Computed values

1. W3Pb (space group Pm-3n): DFT (r2SCAN) crystallographic density Dx 18.17 g/cc, average nearest-neighbour interatomic distance 2.664 Å, unit cell dimension a 5.176 Å, average distance from Pb to its 12 nearest neighbors 2.893 Å
2. Cs2Sb3Te6 (space group C2/m): r2SCAN+rVV10 crystallographic density Dx 5.62 g/cc, formation energy ΔEcp relative to the most competing phases 70 meV/atom, cohesive energy 2.70 eV/atom, N(EF) 0.42 per eV per atom
3. Li2MnTe2 (space group R3m): DFT (r2SCAN) crystallographic density Dx 3.98 g/cc, cohesive energy 3.03 eV/atom
4. Ti3W4Si4N13 (space group P-3m1): DFT (r2SCAN) crystallographic density Dx 7.91 g/cc, cohesive energy 6.42 eV/atom, N(EF) 0.15 per eV per atom
5. amorphous Al61Zr31Hf8 oxide: r2SCAN+rVV10 (remark: a learned potential made the glass) mass density ρm 4.66 g/cc
6. NiAs-type BaO (space group P63/mmc, no. 194): DFT (r2SCAN) crystallographic density Dx 6.20 g/cc, formation energy ΔEcp relative to the most competing phases 15 meV/atom, cohesive energy 5.18 eV/atom; vs observed: BaO (Fm-3m): cohesive energy = 5.12 eV per atom (atomization enthalpy at 298 K, from measured heats, thermochemical cycle); BaO (halite, Fm-3m): density = 6.09 g/cm³ (calculated from molar volume)
7. amorphous Ni7W3: DFT (r2SCAN) (remark: a learned potential made the glass; some cells are partly ordered) mass density ρm 13.1 g/cc
8. Sc2Ti2PN3 (space group P63/mmc, no. 194): DFT-PBEsol crystallographic density Dx 4.69 g/cc, formation energy ΔEcp relative to the most competing phases 74 meV/atom, N(EF) 0.43 per eV per atom
9. Mg3ZnO2S2 (space group Pmm2): hybrid DFT (HSE06) crystallographic density Dx 3.564 g/cc, average nearest-neighbour interatomic distance 2.124 Å, unit cell dimension a 3.531 Å, unit cell dimension b 4.001 Å, lattice parameter c 7.729 Å, nearest-neighbor distance averaged over Mg atoms 2.010 Å
10. Mg3Zr8N11 (space group R-3m, no. 166): DFT (r2SCAN) crystallographic density Dx 6.15 g/cc, formation energy ΔEcp relative to the most competing phases 43 meV/atom, cohesive energy 6.45 eV/atom, N(EF) 0.17 per eV per atom
11. Cu3BiSe4 (space group C2/m, no. 12): DFT-PBEsol crystallographic density Dx 7.530 g/cc, average nearest-neighbour interatomic distance 2.493 Å, unit cell dimension a 10.32 Å, unit cell dimension b 7.602 Å, lattice parameter c 4.031 Å, interaxial angle β in the conventional cell 93.66 °
12. Cs6InO3 (space group C2/m): r2SCAN+rVV10 crystallographic density Dx 2.92 g/cc, formation energy ΔEcp relative to the most competing phases 71 meV/atom, cohesive energy 2.66 eV/atom, N(EF) 0.38 per eV per atom
13. SrV2O5 (space group Pmmn, no. 59): r2SCAN+rVV10 crystallographic density Dx 4.33 g/cc, formation energy ΔEcp relative to the most competing phases 17 meV/atom, cohesive energy 6.21 eV/atom
14. AlTa3N4 (space group P63/mmc, no. 194): DFT (r2SCAN) crystallographic density Dx 12.97 g/cc, cohesive energy 7.14 eV/atom, N(EF) 0.011 per eV per atom
15. PdSi12As6 (space group R-3, no. 148): DFT (r2SCAN) crystallographic density Dx 3.65 g/cc, cohesive energy 4.09 eV/atom
16. fcc Fe (space group Fm-3m): DFT (r2SCAN) crystallographic density Dx 7.64 g/cc, formation energy ΔEcp relative to the most competing phases 102 meV/atom, cohesive energy 4.56 eV/atom, N(EF) 0.76 per eV per atom; vs observed: density = 7.65 g/cm³ (γ, fcc, high-temperature phase), cohesive energy = 95.2 kcal/mol (γ, standard sublimation enthalpy)
17. Y3SbSe2 (space group Immm, no. 71): DFT (r2SCAN) crystallographic density Dx 5.832 g/cc, average nearest-neighbour interatomic distance 2.925 Å, unit cell dimension a 4.187 Å, unit cell dimension b 5.935 Å, lattice parameter c 12.52 Å, average Se-site bond length (6 nearest neighbors) 2.941 Å
18. PtAsP (space group P213, no. 198): r2SCAN+rVV10 crystallographic density Dx 9.99 g/cc, formation energy ΔEcp relative to the most competing phases 17 meV/atom, cohesive energy 4.92 eV/atom
19. amorphous bismuth gallium lead oxide (Bi0.68Ga0.22Pb0.1O1.45): r2SCAN+rVV10 (remark: a learned potential made the glass) mass density ρm 7.71 g/cc
20. Ni2Mn3O8 (space group P43212, no. 96): DFT (r2SCAN) crystallographic density Dx 5.11 g/cc, formation energy ΔEcp relative to the most competing phases 109 meV/atom, cohesive energy 4.91 eV/atom
21. AgP3O8 (space group C2/m): DFT (r2SCAN) crystallographic density Dx 3.83 g/cc
22. HfZn8 (space group I4/mmm, no. 139): DFT (r2SCAN) (remark: elastically unstable) crystallographic density Dx 8.65 g/cc
23. CsPbAsSe3 (space group P213): r2SCAN+rVV10 crystallographic density Dx 4.87 g/cc, formation energy ΔEcp relative to the most competing phases 50 meV/atom, cohesive energy 3.18 eV/atom
24. HfTi5Sb2 (space group P-4m2, no. 115): DFT (r2SCAN) crystallographic density Dx 7.41 g/cc, formation energy ΔEcp relative to the most competing phases 55 meV/atom, cohesive energy 4.76 eV/atom, N(EF) 0.82 per eV per atom